{"formula": "sphalerite ZnSe", "case": "Al-for-Zn substitution adjacent to H at an interstitial site", "xc": "HSE", "metastable transition level above valence band (+2/+1) [eV]": 1.65, "metastable transition level below conduction band (+2/+1) [eV]": 0.76, "metastable transition level above valence band (+1/0) [eV]": 0.24, "metastable transition level below conduction band (+1/0) [eV]": 2.18}
{"formula": "monoclinic HfO2", "case": "S-for-O substitution adjacent to a Si-for-Hf substitution", "xc": "r²SCAN", "remark": "a level of S_O–Si_Hf may be missing", "metastable transition level above valence band (+6/+5) [eV]": 0.29, "metastable transition level above valence band (+3/+2) [eV]": 0.39, "metastable transition level above valence band (+2/+1) [eV]": 1.84, "metastable transition level above valence band (+1/0) [eV]": 0.74, "metastable transition level above valence band (0/-1) [eV]": 4.56}
{"formula": "MgO", "sg": "Fm-3m", "case": "Al on Mg's site next to B on Mg's site", "xc": "HSE", "remark": "Al_Mg–B_Mg can rearrange into a lower defect", "metastable transition level above valence band (+1/0) [eV]": 5.76, "metastable transition level below conduction band (+1/0) [eV]": 0.78}
{"formula": "4H-SiC", "sg": "P63mc", "case": "Mg-for-Si substitution adjacent to F at an interstitial site", "xc": "r²SCAN", "metastable transition level above valence band (-1/-2) [eV]": 1.89, "metastable transition level above valence band (-2/-3) [eV]": 1.78}
{"formula": "wurtzite GaN", "case": "C-for-Ga substitution adjacent to a vacancy on the N sublattice", "xc": "HSE", "remark": "C_Ga–v_N can rearrange into a lower defect", "metastable transition level above valence band (+4/+3) [eV]": 0.59, "metastable transition level below conduction band (+4/+3) [eV]": 2.61, "metastable transition level above valence band (+3/+2) [eV]": 0.37, "metastable transition level below conduction band (+3/+2) [eV]": 2.83}
{"formula": "monoclinic ZrO2", "sg": "P21/c", "case": "N on O's site next to interstitial H", "xc": "r²SCAN", "remark": "N_O–H_i(+5) may not be converged", "metastable transition level above valence band (+5/+4) [eV]": 0.60}
{"formula": "ordered Hf0.5Zr0.5O2", "sg": "Pc", "case": "Mg-for-Hf substitution adjacent to a Mg-for-Hf substitution, an ordered alloy", "xc": "HSE", "remark": "Mg_Hf–Mg_Hf(-4) can rearrange into a lower defect; Mg_Hf–Mg_Hf(-4) may not be converged", "metastable transition level above valence band (-3/-4) [eV]": 1.69, "metastable transition level below conduction band (-3/-4) [eV]": 3.90}
{"formula": "zircon (ZrSiO4)", "case": "N-for-O substitution", "xc": "r²SCAN", "remark": "the host may rearrange around N_O(+4)", "metastable transition level above valence band (+4/+3) [eV]": 0.41}
{"formula": "sapphire (Al2O3)", "case": "Cl-for-O substitution adjacent to interstitial O", "xc": "r²SCAN", "metastable transition level above valence band (+1/0) [eV]": 3.25, "metastable transition level above valence band (0/-1) [eV]": 2.71}
{"formula": "InGaZnO4", "sg": "P2/m", "case": "vacancy on the O sublattice, an ordered alloy", "xc": "PBE0", "metastable transition level above valence band (+2/+1) [eV]": 3.10, "metastable transition level above valence band (+1/0) [eV]": 2.72}
{"formula": "cubic In2O3", "case": "C-for-O substitution adjacent to a Zr-for-In substitution", "xc": "PBE0", "remark": "C_O–Zr_In(+2) has rearranged away from the named sites", "metastable transition level above valence band (+3/+2) [eV]": 2.29, "metastable transition level above valence band (+2/+1) [eV]": 2.91}
{"formula": "wurtzite ZnO", "case": "F-for-O substitution adjacent to a N-for-O substitution", "xc": "HSE", "metastable transition level above valence band (+3/+2) [eV]": 0.15, "metastable transition level below conduction band (+3/+2) [eV]": 2.38}